{"formula": "hexagonal W2ScC3", "sg": "P6_3/mmc", "case": "(10-11) surface", "xc": "GGA-PBEsol", "E_surf [J/m^2]": 3.0}
{"formula": "2H-molybdenum diselenide", "case": "Mo vacancy defect", "xc": "r2SCAN+rVV10 with HSE06 band edges", "remark": "The perfect crystal gains by a distortion that a defect or a carrier set off in another calculation, so it is probably unstable at 0 K, and these numbers are for the undistorted form", "zero-phonon transition energy for electron capture by the q = 0 defect [eV]": 1.01, "relaxation energy for electron capture in charge state 0 [eV]": 0.10, "⟨ħω⟩ (e⁻ capture, initial q = 0) [meV]": 18, "lower bound on the Huang–Rhys factor S for electron capture in charge state 0": 5.7, "classical ΔE_b for nonradiative electron capture at charge 0 [eV]": 2.04, "luminescence band maximum for radiative capture of an electron by the defect with charge 0 [eV]": 0.91}
{"formula": "rhombohedral GaTa2C", "sg": "R3m", "xc": "r²SCAN", "carbon 2p occupation number per atom": 3.2, "carbon 2p band centre (filled states only, Fermi level at zero) [eV]": -5.38}
{"formula": "monoclinic AgCa3Sr", "sg": "Cm", "xc": "r²SCAN", "theoretical band gap [eV]": 0.0}
{"formula": "monoclinic KNO", "sg": "C2/m", "xc": "r²SCAN", "hull distance [meV per atom]": 22, "cohesive energy of the solid [eV atom⁻¹]": 3.67, "density [g/cm3]": 2.45}
{"formula": "monoclinic AuKCl3", "sg": "P2_1/c", "xc": "r2SCAN+rVV10", "hull distance [meV per atom]": 2, "cohesive energy of the solid [eV atom⁻¹]": 2.97, "density [g/cm3]": 4.24, "energy of formation including the spin-orbit interaction [eV atom⁻¹]": -1.235}
{"formula": "LaC2", "sg": "C2/c", "xc": "r²SCAN", "reflectance at 450 nm [%]": 6, "reflectance at 550 nm [%]": 60, "reflectance at 633 nm [%]": 75, "reflectance at 650 nm [%]": 76}
{"formula": "orthorhombic Fe4Sr2Ba2O11", "sg": "Cmmm", "xc": "r2SCAN+U", "theoretical band gap [eV]": 0.0}
{"formula": "monoclinic MoVTaP3", "sg": "Cm", "xc": "GGA-PBEsol", "remark": "without LO-TO splitting", "maximum zone-center phonon frequency (no LO-TO splitting) [cm⁻¹]": 432}
{"formula": "monoclinic MnMg3Cu3O8", "sg": "C2/m", "xc": "r2SCAN+rVV10", "G [GPa]": 78, "E-modulus [GPa]": 199}
{"formula": "tetragonal Ga4Ir4LaCa", "sg": "P4/mmm", "xc": "r²SCAN", "ρλ along the worst axis [×10⁻¹⁶ Ω m²]": 24.2}
{"formula": "cubic Ag3SO4F", "sg": "P-43m", "xc": "r2SCAN + spin-orbit coupling", "remark": "The undoped crystal's own electrons and holes change the coefficient by 10 μV/K or more up to 10¹⁸ per cm³ at 900 K, and the second set's often at heavier doping and lower temperature too. Those values hang on the gap, and on giving electrons and holes the same relaxation time. r2SCAN usually makes a gap too narrow. HSE06 gives these bands a gap of 2.55 eV", "Seebeck coefficient S (undoped, DOS scattering, 900 K) [μV/K]": -665}
{"formula": "GeSc2Se2Te2", "sg": "R-3m", "xc": "GGA-PBEsol", "enthalpy of formation [eV atom⁻¹]": -0.5}
{"formula": "Sr2ZrGeO6", "sg": "Fm-3m", "xc": "r²SCAN", "hull distance [meV per atom]": 5, "cohesive energy of the solid [eV atom⁻¹]": 6.07, "density [g/cm3]": 5.81}
{"formula": "TiW7", "sg": "P4/mmm", "case": "(312) surface", "xc": "r²SCAN", "E_surf [J/m^2]": 3.7}
{"formula": "Fm-3m NbN(100) on R-3m SrCN2(01-12)", "xc": "r2SCAN+rVV10", "remark": "this method failed a lab check: work of separation", "W_sep [J/m^2]": 0.849}
{"formula": "cubic PbTe (111) deposited on monoclinic Ta2O5 (110)", "xc": "r2SCAN+rVV10 with HSE06 band edges", "valence-band offset (film minus the substrate) [eV]": 3.02}
{"formula": "CuPdSbS3", "sg": "P212121", "case": "self-trapped electron", "xc": "r²SCAN", "remark": "no self-trapped carrier was found", "energy gain of the trapped state over the delocalized state [eV]": 0.00}
{"formula": "orthorhombic Cu5CaP2", "sg": "Immm", "xc": "r²SCAN", "principal EFG component V_zz at the Ca site [×10²¹ V/m²]": 1.03, "EFG asymmetry (Ca)": 0.54, "Ca NQCC (absolute value) [MHz]": 1.01, "Ca NQR frequency ν_NQR (highest line) [MHz]": 0.210, "principal EFG component V_zz at the P site [×10²¹ V/m²]": -0.27, "EFG asymmetry (P)": 0.51}
{"formula": "orthorhombic Hg2Be2STe3", "sg": "Pmm2", "xc": "GLLB-SC", "directional harmonic mean hole mass ⟨1/m_h*⟩⁻¹ [m_0]": 0.174}
{"formula": "monoclinic MoCrLaCaO6", "sg": "Pc", "xc": "r2SCAN+U", "bulk modulus B_0 [GPa]": 186}
{"formula": "pseudowollastonite-type YSiO2N", "sg": "C2/c", "case": "C at the N position, Wyckoff position 8f (0.04, 0.05, 0.87), at the chemical potential limit most favorable to the defect", "xc": "r2SCAN with HSE06 band edges", "remark": "By its imaginary polar vibration the perfect crystal would distort at 0 K, and these numbers are for the undistorted form", "defect formation energy at the valence band maximum (q = 0) [eV]": 2.92, "defect formation energy at the valence band maximum (q = -1) [eV]": 5.32}
{"formula": "BiZnO3", "sg": "R3", "case": "Zn vacancy, site 3a at 0 0 0.77, in equilibrium with the phases into which the crystal would decompose", "xc": "r2SCAN with HSE06 band edges", "remark": "further charges may be stable", "defect formation energy at the valence band maximum (q = +4) [eV]": -2.71, "defect formation energy at the valence band maximum (q = +2) [eV]": -1.09, "defect formation energy at the valence band maximum (q = 0) [eV]": 0.89, "defect formation energy at the valence band maximum (q = -2) [eV]": 2.05}
{"formula": "orthorhombic Pb6V2Nb", "sg": "C222", "xc": "r²SCAN", "density of electronic states g(E) within roughly 0.2 eV on either side of the Fermi level [states/eV per atom]": 0.650, "DOS spin polarization near E_F [%]": 18.68, "largest local magnetic moment (spin contribution) [Bohr magnetons]": 2.696}